First-principles data

GaAlO3 in P21/m
functional: HSE06
unit cell volume: 106.5 Å³
number of atoms in the cell: 10

Ge5SiN8 in Pm
functional: PET-MAD-S 1.6 (machine-learned potential)
cell volume: 167.5 Å³
number of formula units Z: 1

Nb5Ag in P4/mmm
functional: TM
cell volume V (6 atoms): 106.6 Å³

Sr2ZrTiO6 in Fm-3m
functional: PBE
unit cell volume: 533.6 Å³
number of formula units Z: 4

epsilon-iron monosilicide in P213, cubic
functional: PBEsol
volume of the conventional unit cell (8 atoms): 86.52 Å³
volume per atom: 10.81 Å³

Ca2Pt3Zn in R-3m
functional: mBEEF
volume of the conventional unit cell (hexagonal axes, Z = 3): 328.2 Å³
volume per atom: 18.24 Å³

scotlandite (lead sulfite)
functional: PET-MAD-S 1.6 (machine-learned potential)
unit cell volume: 147.7 Å³
number of atoms in the cell: 10
volume per atom: 14.77 Å³

orthorhombic SrO3 in Aea2, orthorhombic
functional: MACE-MPA-0 (machine-learned potential)
remark: doubtful: it relaxed to a cell whose proportions differ from the given one's by over 8%
unit cell volume (16 atoms): 236.7 Å³

orthorhombic La3In3Si in Imm2, orthorhombic
functional: PBEsol
unit cell volume: 399.7 Å³
number of atoms in the cell: 14

Sc2TiAlO6 in Fm-3m
functional: SevenNet-l3i5 (machine-learned potential)
unit cell volume (Z = 4): 423.3 Å³

cubic CaScPd2 in Fm-3m, cubic
functional: r²SCAN
unit cell volume: 309.6 Å³
number of formula units Z: 4

trigonal cadmium selenide (CdSe) in P3221, trigonal
functional: r²SCAN+rVV10
unit cell volume: 144.8 Å³
number of formula units Z: 3

orthorhombic LiZn2CoMn2O8 in Cmc21, orthorhombic
functional: r²SCAN+U
cell volume (Z = 4): 541.0 Å³

rhombohedral HgAl2Se2 in R-3m, rhombohedral
functional: rev-vdW-DF2
volume of the unit cell (hexagonal axes, Z = 3): 413.6 Å³

rhombohedral NaTiAlTaO6 in R3, rhombohedral
functional: N12
cell volume V (hexagonal axes): 339.6 Å³
number of atoms in the cell: 30

MgTi2C in R3m
functional: HSE06
volume of the unit cell (hexagonal axes, 12 atoms): 183.2 Å³